With HSE06+D3, we obtain for an ultrathin sheet of silicon monosulfide (SiS) [Cmc2$_{1}$, orthorhombic] (2L) a cleaving energy of 0.18 J m-2.

With DFT (LDA), we obtain for B$_{C}$ (next to 2 Ta and 4 Ti) in TaTi$_{3}$C$_{4}$ [Pm$\bar{3}$m, cubic] (1 in every 16 substituted) an electronic density of states near the Fermi level (within about 0.4 eV) of 0.252 states/eV per atom.

Calculations on YAlCO [R$\bar{3}$m, rhombohedral] with r2SCAN with independent particles and HSE06's gap, at long wavelengths yield a static birefringence Δn (IPA) of 0.085 and an independent-particle refractive index in the long-wavelength limit of 2.61.

With r2SCAN+rVV10 with HSE06 band edges, we obtain for Cd on Te's site in Cd3BeTe4 [P-43m] a (1-/2-) CTL above the VBM of 1.97 eV and a (1-/2-) CTL below the CBM of 0.13 eV.

With r2SCAN+rVV10, we obtain for PbPaBr$_{6}$ [R$\bar{3}$, rhombohedral] an energy offset ΔE to the next same-spin valence band of 1.93 eV and an energy spacing ΔE between the α- and β-spin valence-band tops of 1.92 eV.

With WC, we obtain for Mg3HgTeSe3 [Imm2] (remark: doubtful: it includes the strain energy of another functional's geometry) a configurational energy (R3m ordering taken as zero) of 2.632 meV/atom.

Calculations on CaO6Cl2 [C2/c] with DFT (PBEsol) yield an elastic Debye temperature θ$_{D}$ of 323.5 K.

Calculations on YIn$_{2}$BiSeS$_{3}$ [Pm, monoclinic] with PET-OMAD-S (machine-learned potential) yield a lowest optical-branch frequency at the BZ center (negative for an imaginary mode) of 27.43 cm⁻¹.

With DFT (r2SCAN), we obtain for NbMoAg₂Al₄ [#115] (lattice fixed to that of NbMoCu₂Al₄) an intrinsic resistivity at 300 K of 40.0 μΩ·cm.

With PBEsol + spin-orbit coupling, we obtain for ZrNiBi [F-43m] a superconducting energy gap of 0.31 meV, a relative width of the superconducting gap distribution of 38 %, a λ$_{L}$ of 62 nm, a coherence length ξ of 180 nm, a phonon-enhanced Sommerfeld coefficient of 7.4 mJ/(K² mol of formula units) and a spin-summed Fermi-level DOS of 0.65 per eV per atom.

With r2SCAN+rVV10, we obtain for chlorine (Cl) [Cmce, orthorhombic] a ΔH$_{f}$ of -0.21 eV/atom.

With DFT (r2SCAN), we obtain for MoCr$_{2}$MnAl$_{2}$ [P4mm, tetragonal] a magnetization of 0.16 T and a spin polarization P at the Fermi energy of 61 %.

With r2SCAN+U, we obtain for Ba$_{2}$VO(PO$_{4}$)$_{2}$ [C2/c, monoclinic] (temperature: 300 K) an upper cut-off frequency enclosing 50% of the integrated spectral thermal conductivity κ(ω) for 100 nm grains of 61 cm⁻¹ and an upper cut-off frequency enclosing 90% of the integrated spectral thermal conductivity κ(ω) for 100 nm grains of 429 cm⁻¹.

Calculations on SrPd$_{2}$Pt [R$\bar{3}$m, rhombohedral] with DFT (r2SCAN) yield a bare conduction-electron plasma energy E$_{p}$ of 2.58 eV, a lowest of the three principal unscreened plasma energies of 2.40 eV, a lowest plasmon energy ħω_pl of 8.53 eV, a −ε′/ε″ (633 nm) of 0.18, a solar-weighted absorptance of an optically thick sample of 41 % and a daylight transmission at 10 nm thickness of 25 %.

Calculations on Ca$_{2}$VO$_{3}$ [Immm, orthorhombic] with r2SCAN+U shifted to the HSE06 gap yield a refractive index in the long-wavelength limit of 2.01, an electronic contribution to the dielectric constant of 4.03, an index of refraction at 589 nm of 2.06, a long-wavelength Δn of 0.015, an optical anisotropy Δn (589 nm) of 0.018 and a V-number of 23.

Calculations on MnRu$_{3}$Co$_{2}$ [Amm2, orthorhombic] with DFT (PBEsol) yield an electronic density of states near the Fermi level (within about 0.2 eV) of 1.118 states/eV per atom.